Calculated properties

compound & symmetry & method & result \\
\hline
NaLi3S4 & C222 & MACE-MPA-0 (machine-learned potential) & formation energy from the elements -0.87 eV/atom \\
LaNi$_{6}$Ge$_{4}$ & P$\bar{6}$m2, hexagonal & r²SCAN & interband contribution to ε$_{2}$ at 3 eV 13; interband contribution to ε$_{2}$ at 5 eV 10 \\
BaAg$_{9}$In$_{4}$ & I4/mcm, tetragonal & r²SCAN & magnitude of C$_{Q}$(In) 97.2 MHz; frequency of the uppermost In NQR line 16.2 MHz \\
LaIr2Zn2 & P4/mmm & r²SCAN & color coordinate L* 82; a* coordinate in CIELAB color space -1; b* coordinate in CIELAB colour space 10; C*$_{ab}$ 10 \\